DFT results

Q: What does MACE-MPA-0 (machine-learned potential) give for cubic Na2S?
A: The cell volume (Z = 4) is 284.9 Å³.

Task: estimate the PET-MAD-S 1.6 (machine-learned potential) result for CsGeFI2 in Pm.
Answer: cell volume 397.2 Å³ and number of atoms in the cell 10

Task: estimate the PET-OMat-S (machine-learned potential) result for ZrAl2Mn3 in P4/mmm (remark: doubtful: it relaxed to a cell whose proportions differ from the given one's by over 8%).
Answer: cell volume (6 atoms) 85.94 Å³ and volume per atom 14.32 Å³

Task: estimate the r2SCAN result for Sr(NH2)2 in I41/amd.
Answer: cell volume (Z = 4) 329.6 Å³